First-principles data

| Crystal | Space group | Method | Result |
|---|---|---|---|
| monoclinic TiHf₃Pb₄O₁₂ | Pm | HSEsol | unit-cell volume 272.0 Å³; number of atoms in the cell 20; volume per atom 13.60 Å³ |
| tetragonal WFeRa₂O₆ | I4/mmm | r2SCAN+U | volume of the conventional unit cell 285.2 Å³; number of atoms in the cell 20 |
| trigonal Zn₂CdMg₃Se₆ | P3m1 | MACE-MPA-0+D3(BJ) (machine-learned potential) | conventional cell volume 305.5 Å³; number of formula units Z 1 |
| tetragonal CdSc₂Mg | P4/mmm | GGA-PBEsol | unit cell volume 86.54 Å³; number of formula units Z 1 |
| trigonal CdPbTe₂ | P3m1 | GGA-PBE | volume of the unit cell 166.3 Å³; number of formula units Z 1 |
| Cd6S5Se | C222 | PET-OMat-S (machine-learned potential) | unit cell volume (24 atoms) 641.9 Å³ |
| orthorhombic CsAsO₃ | Pna2₁ | r²SCAN | cell volume V 438.4 Å³; number of formula units Z 4 |
| In3P2As | P3m1 | r²SCAN | unit-cell volume 159.9 Å³; number of atoms in the cell 6 |
| orthorhombic Au₄Dy₃Si₄ | Immm | r²SCAN | unit cell volume 416.2 Å³; number of formula units Z 2 |
| tetragonal SnCo₂Pd₅ | I4/mmm | HSE | unit cell volume (Z = 2) 241.3 Å³ |
| matlockite PbFCl | - | PET-OMAD-S (machine-learned potential) | cell volume 119.2 Å³; number of formula units Z 2 |
| cubic PbTcNa₂ | F4̄3m | r²SCAN | volume of the unit cell 363.7 Å³; number of atoms in the cell 16 |
| BaPdP | P213 | r²SCAN | conventional cell volume (Z = 4) 287.5 Å³; volume per atom 23.96 Å³ |
| CsCuCoS2 | I-4m2 | MACE-MPA-0 (machine-learned potential) | cell volume (10 atoms) 215.9 Å³; volume per atom 21.59 Å³ |
| orthorhombic Be₁₅SiB₂C₆ | Imm2 | r²SCAN | cell volume V (Z = 2) 345.6 Å³ |
| tetragonal LaCa₂Sr | P4/mmm | GGA-PBE | unit cell volume 166.7 Å³; number of atoms in the cell 4 |